First-principles data

r²SCAN+D3(BJ)-ATM predicts that Hf2Ta2NbC5 in I4/mmm, tetragonal has a cell volume of 231.2 Å³, a number of atoms in the cell of 20 and a volume per atom of 11.56 Å³.
vdW-DF-cx predicts that Y2SnSbTe3 in R3m, rhombohedral has a unit cell volume (hexagonal axes) of 673.7 Å³, a number of formula units Z of 3 and a volume per atom of 32.08 Å³.